{"compound": "berndtite (SnS2)", "space_group": "P-3m1", "system": "ultrathin sheet, 1-layer slab", "method": "PBE+D3", "harmonic average of the effective mass of holes over crystal directions [m_e]": 0.462}
{"compound": "Na2HgSe2", "space_group": "I4/mmm", "method": "GGA-PBEsol", "remark": "doubtful", "harmonic average of the effective mass of holes over crystal directions [m_e]": 0.935}
{"compound": "LuScGaN3", "space_group": "I4mm", "method": "GGA-PBEsol", "harmonic average of the effective mass of holes over crystal directions [m_e]": 0.335}
{"compound": "antifluorite Na2S", "space_group": "Fm-3m", "method": "GLLB-SC", "remark": "doubtful", "harmonic average of the effective mass of holes over crystal directions [m_e]": 1.385}
{"compound": "α-GeTe", "system": "(0001)-plane biaxial strain: +1%", "method": "revPBE", "harmonic average of the effective mass of holes over crystal directions [m_e]": 0.234, "lab value": "GeTe (R3m): hole mass 0.3 m_e (2e+20 carriers per cm³, density-of-states)"}
{"compound": "antifluorite Li2Se", "method": "PW91", "harmonic average of the effective mass of holes over crystal directions [m_e]": 0.603}
{"compound": "HgMg2STe2", "space_group": "P3m1", "method": "GGA-PBEsol", "harmonic average of the effective mass of holes over crystal directions [m_e]": 0.148}
{"compound": "zinc-blende BAs", "system": "(001)-plane biaxial strain: +1.5%", "method": "WC", "harmonic average of the effective mass of holes over crystal directions [m_e]": 0.220}